Simulation summary

At the HSE06 hybrid DFT level, Pr₂Si₂O₇ in P1̄ shows a conventional cell volume (44 atoms) of 582.1 Å³ and a volume per atom of 13.23 Å³. According to HSE06+D3, SmBiW₂O₉ in Pnma has a volume of the unit cell (Z = 4) of 718.1 Å³ and a volume per atom of 13.81 Å³. According to GFN1-xTB (tight binding), HfTi₃O₈ in Immm has a unit cell volume of 232.9 Å³ and a number of atoms in the cell of 24. According to rev-vdW-DF2, CdZnTe2 in P3m1 has a unit-cell volume of 131.3 Å³ and a number of formula units Z of 1. According to DFT (PBEsol), Al₃BP₄ in Amm2 has a unit cell volume of 289.4 Å³ and a number of atoms in the cell of 16. At the DFT (PBE) level, Ag₃NbS₄ in P4̄3m shows a unit cell volume of 228.9 Å³ and a number of atoms in the cell of 8. At the PET-OMAD-S+D3(BJ) (machine-learned potential) level, cuprite Cu₂O shows a volume of the conventional unit cell (Z = 2) of 73.35 Å³ and a volume per atom of 12.23 Å³. According to PET-OMat-S (machine-learned potential), LaNi₅Al₂ in I4/mmm has a volume of the conventional unit cell of 221.6 Å³, a number of formula units Z of 2 and a volume per atom of 13.85 Å³. According to r2SCAN meta-GGA, TiNiAu in I4mm has a unit cell volume of 86.70 Å³, a number of atoms in the cell of 6 and a volume per atom of 14.45 Å³. According to r2SCAN+rVV10, Ta₂VSe₆ in C2/m has a unit cell volume (18 atoms) of 412.4 Å³. According to r2SCAN meta-GGA, Pd₄Au₃Ag₂Sn₃ in P3̄m1 has a volume of the conventional unit cell of 212.0 Å³ and a number of atoms in the cell of 12. According to r2SCAN+rVV10, C₂H₃ClCuN in Pnma has a unit cell volume of 385.6 Å³ and a number of atoms in the cell of 32.